DFT results

r²SCAN gives Ag3MoO3F3 [R3, rhombohedral] a wavenumber of the highest-lying longitudinal polar phonon of 862 1/cm.
r²SCAN gives Nb2P4O15 [P21] a wavenumber of the highest-lying longitudinal polar phonon of 1317 1/cm.
r²SCAN gives AgScS2 [P-3m1, trigonal] a wavenumber of the highest-lying longitudinal polar phonon of 376 1/cm.
r²SCAN gives LaMgAuP2 [P3m1, trigonal] a wavenumber of the highest-lying longitudinal polar phonon of 356 1/cm.
r²SCAN and r²SCAN+rVV10 gives MoP2O8 [P21212, orthorhombic] a wavenumber of the highest-lying longitudinal polar phonon of 1363 1/cm.
r²SCAN gives beta-stannous tungstate a wavenumber of the highest-lying longitudinal polar phonon of 972 1/cm.
r²SCAN gives half-Heusler YAuSn a wavenumber of the highest-lying longitudinal polar phonon of 169 1/cm.
r²SCAN predicts that MgHfO3 [R3c] has a wavenumber of the highest-lying longitudinal polar phonon of 745 1/cm.
r²SCAN and r²SCAN+rVV10 predicts that Mg2Ga2Se4S [P-3m1, trigonal] has a wavenumber of the highest-lying longitudinal polar phonon of 354 1/cm.
r²SCAN gives monoclinic lithium metaborate a wavenumber of the highest-lying longitudinal polar phonon of 1604 1/cm.
r²SCAN predicts that MgAlO(PO4) [P21/c, monoclinic] has a wavenumber of the highest-lying longitudinal polar phonon of 1221 1/cm.
r²SCAN gives MgBeSi2P4 [I-4] a wavenumber of the highest-lying longitudinal polar phonon of 543 1/cm.
r²SCAN and r²SCAN+rVV10 gives Sr2OI2 [Ibam, orthorhombic] a wavenumber of the highest-lying longitudinal polar phonon of 433 1/cm.
r²SCAN and HSE06 predicts that LiGdO2 [Pnma] has a wavenumber of the highest-lying longitudinal polar phonon of 703 1/cm.
r²SCAN+rVV10 and HSE06 predicts that potassium hexaiodotechnetate [P21/c, monoclinic] has a wavenumber of the highest-lying longitudinal polar phonon of 205 1/cm.